r2SCAN meta-GGA gives K4O5Rh (space group I4, #79) an electron effective mass of 38.00 m_e. r2SCAN meta-GGA gives BN4Sc3 (space group Imm2, #44) an electron effective mass of 0.44 m_e. r2SCAN+rVV10 predicts that I4KNbO (space group C2, #5) has an electron effective mass of 1.50 m_e. r2SCAN+rVV10 gives Br4CsCuNa2 (space group Cmcm, #63) an electron effective mass of 0.35 m_e. mBJ predicts that CsF4Sb (space group C2, #5) has an electron effective mass of 1.57 m_e. HSE06+D3 predicts that a sheet of HfNAt (space group Pmmn) (1 layer) has an electron effective mass of 0.26 m_e. r2SCAN+rVV10 gives C7H11N3O (space group P21/m, #11) an electron effective mass of 4.00 m_e. r2SCAN+U gives Na2CuNiF6 (space group P21/c) an electron effective mass of 11.00 m_e. r2SCAN+rVV10 predicts that CeGeS4Tl (space group P-1, #2) has an electron effective mass of 6.20 m_e. r2SCAN meta-GGA gives BaMgS2 (space group Pnma, #62) an electron effective mass of 0.50 m_e. r2SCAN+rVV10 gives AsBrCa4S2 (space group I4/mmm, #139) an electron effective mass of 0.40 m_e. DFT (PBEsol) predicts that AlO8RbSe2 (space group P-3m1, #164) (at 16 GPa) has an electron effective mass of 0.53 m_e. r2SCAN+rVV10 gives HoPaS4 (space group P2/m) an electron effective mass of 4.70 m_e. r2SCAN meta-GGA gives NaNbO2 (space group P63/mmc, #194) an electron effective mass of 1.60 m_e. r2SCAN meta-GGA gives CuHO5SrV (space group P212121, #19) an electron effective mass of 12.00 m_e. vdW-DF-cx predicts that Ag2AuS4TiTl (space group P-42m, #111) has an electron effective mass of 0.99 m_e. r2SCAN meta-GGA gives O6RuSr2Tm (space group P21/c, #14) an electron effective mass of 0.98 m_e. r2SCAN+D3(BJ) gives hexachlorobenzene (C6Cl6) an electron effective mass of 0.87 m_e. r2SCAN meta-GGA gives KLaSe2 (space group P-3m1, #164) an electron effective mass of 0.86 m_e. r2SCAN meta-GGA predicts that Pb4MgSe3Te2 (space group R-3m) has an electron effective mass of 0.23 m_e. r2SCAN meta-GGA predicts that B4H20MgN4Na2 (space group I41/a, #88) has an electron effective mass of 1.30 m_e. r2SCAN meta-GGA predicts that CdCu2Se4Si (space group I-42m, #121) has an electron effective mass of 0.12 m_e. r2SCAN+rVV10 gives AcNa2PmTe4 (space group P2/m, #10) an electron effective mass of 0.50 m_e. r2SCAN meta-GGA predicts that CrMgO6Pu (space group P21/c, #14) has an electron effective mass of 12.00 m_e. r2SCAN+U gives Co2F6Zn (space group P-31m, #162) an electron effective mass of 0.67 m_e. r2SCAN meta-GGA predicts that AuKO (space group I4/mmm, #139) has an electron effective mass of 0.57 m_e. r2SCAN meta-GGA predicts that LiSiS2 (space group P2/m) has an electron effective mass of 0.40 m_e. MS1 gives CdCsLiS2 (space group P3m1, #156) an electron effective mass of 0.26 m_e. r2SCAN meta-GGA predicts that NaO5PbV (space group C2/c, #15) has an electron effective mass of 0.94 m_e. r2SCAN+U predicts that B3LaMn4O10 (space group Cm, #8) has an electron effective mass of 0.53 m_e. r2SCAN+rVV10 predicts that Cs2Pd3Po4 (space group Fmmm, #69) has an electron effective mass of 0.53 m_e. r2SCAN meta-GGA predicts that Mo6Na9O24Sc (space group R-3, #148) has an electron effective mass of 22.00 m_e.